Calculated properties

Compound; Space group; Theory; Remark; Result
CsCl-type ruthenium monoaluminide; -; WC; -; "unit-cell volume 26.74 Å³; number of formula units Z 1"
MnCu₅As; P4/mmm, tetragonal; PET-OMat-S (machine-learned potential); -; "conventional cell volume 97.42 Å³; number of atoms in the cell 7; volume per atom 13.92 Å³"
Ba3TiO5; I4/mcm; DFT-r2SCAN; -; "cell volume V 635.4 Å³; number of atoms in the cell 36"
Mo₄RuRh₇Co₄; Fmm2, orthorhombic; DFT-PBEsol; -; "cell volume V (Z = 4) 831.4 Å³; volume per atom 12.99 Å³"
Sr2MnTeO6; I4/m; SevenNet-0 (machine-learned potential); not the ground state; "cell volume (Z = 2) 269.0 Å³; volume per atom 13.45 Å³"
platinum diphosphide; C2/c, monoclinic; DFT-r2SCAN; -; "unit cell volume (12 atoms) 202.4 Å³; volume per atom 16.87 Å³"
Ta₂NbS₆; P3m1, trigonal; r2SCAN+rVV10; -; "volume of the unit cell 176.8 Å³; number of atoms in the cell 9; volume per atom 19.64 Å³"
In₂AlPSb₂; I-4m2, tetragonal; DFT-PBE; -; unit cell volume (Z = 2) 369.1 Å³
ordered Hg₀.₅Zn₀.₅O; R-3m, rhombohedral; DFT-r2SCAN; -; "volume of the conventional unit cell (hexagonal axes) 161.4 Å³; number of atoms in the cell 12; volume per atom 13.45 Å³"
AlSi₂; R-3m, rhombohedral; WC; -; volume of the unit cell (hexagonal axes, Z = 3) 156.3 Å³
TiWRuC; P-6m2, hexagonal; DFT-PBEsol; -; "cell volume (8 atoms) 99.39 Å³; volume per atom 12.42 Å³"
V₂CrSi₆; C222, orthorhombic; DFT-PBEsol; -; "unit-cell volume 219.2 Å³; number of atoms in the cell 18"
AsO₂Cl₃; Pc, monoclinic; r2SCAN+D4; -; "volume of the unit cell 298.8 Å³; number of formula units Z 2"
CdI2-type platinum(IV) oxide; -; LDA+U; -; "unit-cell volume (3 atoms) 32.51 Å³; volume per atom 10.84 Å³"
InGa₂AlO₆; Pna2₁, orthorhombic; DFT-r2SCAN; -; "unit cell volume 426.8 Å³; number of formula units Z 4"
ThHf₆ZrO₁₆; P-42m, tetragonal; DFT-r2SCAN; -; conventional cell volume (Z = 1) 353.0 Å³